YBi2O4Cl (P4/mmm) by r2SCAN -> formation energy -2.2 eV/atom
Y$_2$GaS (Cmcm) by r2SCAN -> formation energy -1.5 eV/atom
Fe7Ni2 (P-3m1) by BEEF-vdW (remark: doubtful: it includes the strain energy of another functional's geometry) -> formation energy 0.0 eV/atom
ordered Sc$_{0.625}$In$_{0.375}$N (R$\bar{3}$m) by PBEsol -> formation energy -1.2 eV/atom
TiAu2Cu (P4/mmm) by AM05 -> formation energy -0.3 eV/atom
Ga$_3$BN$_4$ (Cm) by HSE06 -> formation energy -0.5 eV/atom
Ir$_4$PtAl$_5$ (P4/mmm) by PET-OMAD-S (machine-learned potential) (remark: doubtful: it relaxed to a cell whose proportions differ from the given one's by over 8%) -> formation energy -0.9 eV/atom
Ta$_3$Mo$_3$S$_2$ (P4mm), spin-restricted by r2SCAN+rVV10 -> formation energy -0.5 eV/atom